Simulation summary

[DFT (r2SCAN)] Pd1 Sn6 Sr2 in P-3m1: interband ε2 (0.5 eV) = 91, interband ε2 (0.75 eV) = 60, interband ε2 (1 eV) = 36, interband ε2 (1.25 eV) = 33, interband ε2 (1.5 eV) = 25, interband ε2 (2 eV) = 20
[DFT (r2SCAN)] Nb3 Ru2 Ta2 in C2/m: interband ε2 (0.5 eV) = 104, interband ε2 (0.75 eV) = 69, interband ε2 (1 eV) = 54, interband ε2 (1.25 eV) = 44, interband ε2 (1.5 eV) = 40, interband ε2 (2 eV) = 31
[DFT (r2SCAN)] Ag1 Hg1 Li3 in C2/c: interband ε2 (3 eV) = 4.4, interband ε2 (5 eV) = 1.9
[DFT (r2SCAN)] Cu1 Ga2 Ir1 in Cmme: interband ε2 (0.5 eV) = 3.4, interband ε2 (0.75 eV) = 7.3, interband ε2 (1 eV) = 12, interband ε2 (1.25 eV) = 17, interband ε2 (1.5 eV) = 25, interband ε2 (2 eV) = 24
[r²SCAN+rVV10] Ru1 Te3 Y4 in Cmmm: interband ε2 (3 eV) = 8.1, interband ε2 (5 eV) = 10
[DFT (r2SCAN)] Mo1 Ru2 V3 in P4/mmm: interband ε2 (0.5 eV) = 86, interband ε2 (0.75 eV) = 75, interband ε2 (1 eV) = 62, interband ε2 (1.25 eV) = 58, interband ε2 (1.5 eV) = 40, interband ε2 (2 eV) = 35
[DFT (r2SCAN)] SrRhGeN in P4/nmm: interband ε2 (3 eV) = 7.9, interband ε2 (5 eV) = 4.8
[DFT (r2SCAN)] Ge1 Y1 Zr1 in P4/nmm: interband ε2 (0.5 eV) = 38, interband ε2 (0.75 eV) = 25, interband ε2 (1 eV) = 22, interband ε2 (1.25 eV) = 16, interband ε2 (1.5 eV) = 18, interband ε2 (2 eV) = 16
[DFT (r2SCAN)] Ge3 P1 Zr5 in P63/mcm: interband ε2 (3 eV) = 14, interband ε2 (5 eV) = 14
[DFT (r2SCAN)] La2 N1 P1 Ru1 in P4/nmm: interband ε2 (0.5 eV) = 30, interband ε2 (0.75 eV) = 25, interband ε2 (1 eV) = 21, interband ε2 (1.25 eV) = 20, interband ε2 (1.5 eV) = 13, interband ε2 (2 eV) = 8.5
[DFT (r2SCAN)] B1 Ir2 Sc1 Si1 in I4mm: interband ε2 (0.5 eV) = 13, interband ε2 (0.75 eV) = 23, interband ε2 (1 eV) = 29, interband ε2 (1.25 eV) = 25, interband ε2 (1.5 eV) = 8.0, interband ε2 (2 eV) = 12
[DFT (r2SCAN)] Ti6ZnC4 in Cmcm: interband ε2 (3 eV) = 16, interband ε2 (5 eV) = 10
[DFT (r2SCAN)] B2 Ge1 Rh5 Zn2 in P4/mbm: interband ε2 (3 eV) = 13, interband ε2 (5 eV) = 8.6
[DFT (r2SCAN)] Au1 In1 Sn1 in P-1: interband ε2 (0.5 eV) = 61, interband ε2 (0.75 eV) = 60, interband ε2 (1 eV) = 65, interband ε2 (1.25 eV) = 53, interband ε2 (1.5 eV) = 39, interband ε2 (2 eV) = 29
[DFT (r2SCAN)] Ce1 Ru3 Si2 in P6/mmm: interband ε2 (3 eV) = 15, interband ε2 (5 eV) = 7.7